Calculated properties

La2MnC4 (Ibam) by r2SCAN → ΔH$_{f}$ -0.3 eV per atom
ordered In$_{0.6}$Ga$_{0.4}$Te (C2/m, no. 12) by r2SCAN → ΔH$_{f}$ -0.3 eV per atom
Al$_{2}$Ga$_{3}$N$_{3}$P$_{2}$ (R3m, no. 160) by PET-MAD-S 1.6 (machine-learned potential) → ΔH$_{f}$ -0.5 eV per atom
Rb4KAg3F12 (I4/mmm) by r2SCAN → ΔH$_{f}$ -2.2 eV per atom
ordered PbSe$_{0.8}$Te$_{0.2}$ (P3m1, no. 156) by PBEsol → ΔH$_{f}$ -0.4 eV per atom
CrRu$_{3}$ (P6$_{3}$/mmc, no. 194) by r2SCAN → ΔH$_{f}$ 0.0 eV per atom
BCo$_{2}$PSe$_{6}$ (P2$_{1}$/m, no. 11) by r²SCAN+rVV10 → ΔH$_{f}$ -0.3 eV per atom
AsGaSe$_{3}$ (Cmc2$_{1}$, no. 36) by rev-vdW-DF2 → ΔH$_{f}$ -0.3 eV per atom
LiSnRuO4 (Imma) by r2SCAN → ΔH$_{f}$ -1.6 eV per atom
Cu$_{2}$PbSiTe$_{4}$ (I222, no. 23) by optB88-vdW (remark: doubtful: it includes the strain energy of another functional's geometry) → ΔH$_{f}$ 0.0 eV per atom
Dy$_{4}$O$_{4}$Se$_{3}$ (Amm2, no. 38) by r2SCAN → ΔH$_{f}$ -3.1 eV per atom
C$_{11}$H$_{21}$NO$_{7}$ (P2$_{1}$, no. 4) by r²SCAN+rVV10 → ΔH$_{f}$ -0.5 eV per atom